{"compound": "LaHPo", "space_group": "P-6m2", "system": "Po vacancy", "method": "DD-RSH-CAM", "remark": "further charges may be stable", "ε(2+/1+) − E_v [eV]": 1.00, "E_c − ε(2+/1+) [eV]": 1.31, "ε(1+/0) − E_v [eV]": 1.72, "E_c − ε(1+/0) [eV]": 0.59}
{"compound": "BiZnO₃", "space_group": "R3", "system": "F incorporated on the O sublattice, Wyck. 9b, frac. coords. 0.03 0.62 0.05", "method": "r²SCAN with HSE06 band edges", "remark": "further charges may be stable", "ε(1+/1-) − E_v [eV]": 0.93, "E_c − ε(1+/1-) [eV]": 0.54}
{"compound": "AuInS", "space_group": "P21/c", "system": "S on In's site", "method": "HSE06", "remark": "further charges may be stable", "ε(1+/1-) − E_v [eV]": 0.77, "E_c − ε(1+/1-) [eV]": 0.61, "ε(1-/3-) − E_v [eV]": 1.35, "E_c − ε(1-/3-) [eV]": 0.03}
{"compound": "CdIn2GeAs4", "space_group": "I-42m", "system": "Li on Cd's site", "method": "DD-RSH-CAM", "ε(0/1-) − E_v [eV]": 0.02, "E_c − ε(0/1-) [eV]": 0.52}
{"compound": "8H-SiC", "system": "Si vacancy defect, 2b site (1/3, 2/3, 0.12)", "method": "HSE06", "ε(2+/1+) − E_v [eV]": 1.47, "E_c − ε(2+/1+) [eV]": 1.19}
{"compound": "B-Ta₂O₅", "system": "Nb incorporated on the Ta sublattice", "method": "HSE06", "ε(0/1-) − E_v [eV]": 4.15, "E_c − ε(0/1-) [eV]": 0.56, "ε(1-/2-) − E_v [eV]": 4.62, "E_c − ε(1-/2-) [eV]": 0.09}
{"compound": "Cu2In2SeS3", "space_group": "C2", "system": "N on S's site, site 2b at 0 0.21 0.5", "method": "DD-RSH-CAM", "ε(0/1-) − E_v [eV]": 1.25, "E_c − ε(0/1-) [eV]": 0.25}
{"compound": "a-InGaZnO₄", "system": "W incorporated on the Ga site, site-to-site average", "method": "HSE06", "remark": "this method failed its lab check; a learned potential made the glass; often metastable", "ε(3+/1+) − E_v [eV]": 2.72, "E_c − ε(3+/1+) [eV]": 0.01}